We ran r²SCAN on BaPt₅In₂ [Pnnm] and found that its net magnetic moment is 0.00 μB/formula unit. When GdPd2GaSi2 [Cmmm] is calculated with PBEsol+SOC (remark: another spin order may be lower), the total magnetic moment is 6.90 μB per formula unit. We ran r²SCAN+rVV10 on RbKBe₂V₂O₈ [P3̄m1] and found that its total magnetic moment is 0.00 μB/formula unit. We ran GGA-PBE on Zr2Fe3Si [P63/mmc] and found that its total spin moment per formula unit is 3.9 μB. We ran r²SCAN+rVV10 on Pb₂Bi₂Se₅ [Pnma] and found that its net magnetic moment is 0.00 μB/formula unit. We ran HSE06 on SnP2Se6 [R3] and found that its magnetic moment is 0.00 μB/formula unit. When Ba₂IrGa [R3m] is calculated with r²SCAN+rVV10 (remark: the magnetic order is undecided), the total spin moment is 0.4 μB/formula unit. We ran HSE06+D3 on ilmenite-type lithium metaarsenate and found that its net moment per formula unit is 0.00 μB. We ran GGA-PBEsol on ScTaRu₂ [Fm3̄m] and found that its magnetic moment is 0.00 μB/formula unit. When BaNd₂CuO₅ [P4/mbm] is calculated with LDA (remark: in its own antiferromagnetic order; 4f moments left out), the magnetic moment is 0.00 μB per formula unit. We ran r²SCAN on V₅Ir₃ [P4̄m2] and found that its total magnetization per formula unit is 0.00 Bohr magnetons. When BiAl(BO3)2 [C2] is calculated with r²SCAN+D3, the net moment per formula unit is 0.00 μB. We ran rSCAN on MnRhNiSn [F-43m] and found that its net magnetic moment is 4.80 μB/formula unit. When CeCu₃Al₆ [P6̄m2] is calculated with GGA-PBE, the magnetic moment is 0.67 μB/formula unit. When NaLiUCl₆ [P3̄1c] is calculated with r²SCAN+U, the net moment is 2.00 μB/formula unit. When U₄PSe₃ [P2/m] is calculated with r²SCAN, the total magnetization per formula unit is 0.00 Bohr magnetons.